Calculated properties

r²SCAN run on MoRu3 (P-6m2, No. 187), (10-12) surface plane finished: γ_surf = 2.98 J/m^2
r²SCAN+rVV10 run on MnAlCl6 (C2), (021) surface finished: γ_surf = 0.23 J/m^2
r²SCAN+rVV10 run on Zn3Se2S (Cc, No. 9), (33-1) surface plane finished: γ_surf = 0.60 J/m^2
r²SCAN run on scheelite-type YVO4 (I41/a, No. 88), (112) surface plane finished: γ_surf = 1.03 J/m^2
PET-OMAD-S (machine-learned potential) run on Ca4IrCu (C2/c, No. 15), (001) surface plane, slab thickness = 5.3 Å finished: γ_surf = 0.35 J/m^2
r²SCAN run on Ag2Cu(SO4)F2 (Cm, No. 8), (31-2) surface plane (remark: may be polar) finished: γ_surf = 0.37 J/m^2
r²SCAN+U run on Pt2TiO6 (P42/mnm), (111) surface (remark: may be polar) finished: γ_surf = 1.80 J/m^2
r²SCAN run on Sr8Cr7O28(SeO4) (P1, No. 1), (100) surface plane, ISPIN = 1 finished: γ_surf = 0.39 J/m^2
r²SCAN run on Fe2Co3 (I4/mmm, No. 139), (001) surface plane finished: γ_surf = 2.82 J/m^2
r²SCAN+rVV10 run on In7Te (Fm-3m, No. 225), (311) surface plane finished: γ_surf = 0.47 J/m^2
r²SCAN run on Ti9Be4C9 (R-3m, No. 166), (10-14) surface plane finished: γ_surf = 2.91 J/m^2
r²SCAN run on In16O17 (I-4m2, No. 119), (107) surface plane (remark: may be polar) finished: γ_surf = 0.72 J/m^2
r²SCAN run on NaMnTiTe4 (Pm, No. 6), (100) surface plane finished: γ_surf = 0.25 J/m^2
r²SCAN run on ReP3 (Pnma, No. 62), (100) surface plane (remark: may be polar) finished: γ_surf = 1.55 J/m^2
r²SCAN+rVV10 run on CaYCuTe3 (P21/m, No. 11), (10-1) surface plane, Ca-terminated, with Te beneath finished: γ_surf = 0.48 J/m^2
GGA-PBEsol run on Ni4Cu3Al (I4/mmm, No. 139), (100) surface plane, slab thickness = 7.2 Å finished: γ_surf = 2.26 J/m^2
r²SCAN run on Li2Cu2Al (R-3m, No. 166), (0001) surface plane finished: γ_surf = 0.58 J/m^2
r²SCAN run on NdRh2Pd4InB (P4mm, No. 99), (001) surface plane finished: γ_surf = 1.52 J/m^2
r²SCAN run on CoZnSb2 (P-3m1, No. 164), (01-11) surface plane, ISPIN = 1 finished: γ_surf = 0.83 J/m^2
PET-OMAD-S (machine-learned potential) run on Ag7Cu3 (P4/mmm, No. 123), (110) surface plane, slab thickness = 8.1 Å finished: γ_surf = 1.26 J/m^2
r²SCAN run on B2 FeCo (Pm-3m), (110) surface finished: γ_surf = 2.67 J/m^2
r²SCAN run on Ni3V2O8 (Cmce, No. 64), (111) surface plane finished: γ_surf = 1.15 J/m^2
GGA-PBEsol run on Au4Cu2Zn3 (C2/m, No. 12), (001) surface plane, slab thickness = 17.7 Å finished: γ_surf = 1.03 J/m^2
r²SCAN run on Hg4Te3S (I-42m), (102) surface finished: γ_surf = 0.16 J/m^2
r²SCAN run on SrCa2Fe2O5Cl2 (I4/mmm, No. 139), (001) surface plane finished: γ_surf = 0.11 J/m^2
r²SCAN run on Sn2Ge3C (P3m1, No. 156), (11-20) surface plane, slab thickness = 3.9 Å finished: γ_surf = 0.64 J/m^2
HSE06 run on Lu2O2Se (P-3m1, No. 164), (11-20) surface plane, slab thickness = 7.4 Å finished: γ_surf = 1.13 J/m^2
r²SCAN run on CuMn2Te4 (Fd-3m, No. 227), (100) surface plane finished: γ_surf = 0.34 J/m^2
r²SCAN run on BaAl(BO3)F2 (P-62c), (10-10) surface finished: γ_surf = 0.86 J/m^2
r²SCAN run on SrAl2O4 (P21/c, No. 14), (10-1) surface plane (remark: perhaps lowered by a distortion) finished: γ_surf = 1.45 J/m^2
r²SCAN run on ScWTc2 (Fm-3m, No. 225), (331) surface plane finished: γ_surf = 2.74 J/m^2
GGA-PBEsol run on RhPtNiAl3 (P4mm, No. 99), (110) surface plane, slab thickness = 8.3 Å finished: γ_surf = 1.66 J/m^2